Simulation summary

Task: estimate the r2SCAN+rVV10 result for amorphous Ta65Hf35 oxide (remark: a learned potential made the glass).
Answer: constant-volume specific heat (harmonic approximation, 100 K) 0.123 kJ/(kg K), constant-volume specific heat (harmonic approximation, 150 K) 0.180 kJ/(kg K), constant-volume specific heat (harmonic approximation, 200 K) 0.224 kJ/(kg K), constant-volume specific heat (harmonic approximation, 250 K) 0.258 kJ/(kg K), constant-volume specific heat (harmonic approximation, 300 K) 0.283 kJ/(kg K) and constant-volume specific heat (harmonic approximation, 400 K) 0.317 kJ/(kg K)